At the DFT (r2SCAN) level, calcium hafnium vanadium oxide (CaHfV2O8) in I-4m2 (remark: signs depend on the cell's orientation) shows a second harmonic generation (SHG) coefficient d31 of -2.10 pm/V.

At the DFT (r2SCAN) level, Zn2BeO3 in Imm2 (remark: signs depend on the cell's orientation) shows a second harmonic generation (SHG) coefficient d31 of 5.24 pm/V, a second harmonic generation (SHG) coefficient d33 of 2.91 pm/V and a second harmonic generation (SHG) coefficient d32 of -1.92 pm/V.

According to DFT (r2SCAN), ZnIn2TeS3 in P1 (remark: signs depend on the cell's orientation) has a second harmonic generation (SHG) coefficient d13 of -2.17 pm/V, a second harmonic generation (SHG) coefficient d33 of 2.06 pm/V, a second harmonic generation (SHG) coefficient d31 of 0.39 pm/V and a second harmonic generation (SHG) coefficient d16 of -0.04 pm/V.

At the DFT (r2SCAN) level, barium bismuth tin sulfide (BaBi2SnS6) in R3 (remark: signs depend on the cell's orientation) shows a second harmonic generation (SHG) coefficient d31 of -50.9 pm/V, a second harmonic generation (SHG) coefficient d33 of -44.8 pm/V, a second harmonic generation (SHG) coefficient d22 of -25.3 pm/V and a second harmonic generation (SHG) coefficient d11 of 3.28 pm/V.

According to DFT (r2SCAN), AsTeSe2 in P1 (remark: signs depend on the cell's orientation) has a second harmonic generation (SHG) coefficient d11 of 48.8 pm/V, a second harmonic generation (SHG) coefficient d12 of 44.3 pm/V, a second harmonic generation (SHG) coefficient d23 of -34.9 pm/V, a second harmonic generation (SHG) coefficient d14 of 13.6 pm/V, a second harmonic generation (SHG) coefficient d33 of -12.7 pm/V and a second harmonic generation (SHG) coefficient d31 of -10.5 pm/V.

According to DFT (r2SCAN), lithium indium pyrophosphate in P21 (remark: signs depend on the cell's orientation) has a second harmonic generation (SHG) coefficient d22 of -0.22 pm/V, a second harmonic generation (SHG) coefficient d14 of 0.17 pm/V, a second harmonic generation (SHG) coefficient d16 of 0.03 pm/V and a second harmonic generation (SHG) coefficient d23 of 0.03 pm/V.

According to DFT (r2SCAN), SbSeS5 in P1 (remark: signs depend on the cell's orientation) has a second harmonic generation (SHG) coefficient d22 of 36.4 pm/V, a second harmonic generation (SHG) coefficient d11 of 17.7 pm/V, a second harmonic generation (SHG) coefficient d32 of 17.1 pm/V, a second harmonic generation (SHG) coefficient d13 of -16.8 pm/V, a second harmonic generation (SHG) coefficient d14 of -11.2 pm/V and a second harmonic generation (SHG) coefficient d23 of 10.7 pm/V.

At the DFT (r2SCAN) level, BaAg2SnSe2S2 in C2 (remark: signs depend on the cell's orientation) shows a second harmonic generation (SHG) coefficient d23 of 15.9 pm/V, a second harmonic generation (SHG) coefficient d22 of -12.6 pm/V, a second harmonic generation (SHG) coefficient d16 of -8.47 pm/V and a second harmonic generation (SHG) coefficient d14 of -1.65 pm/V.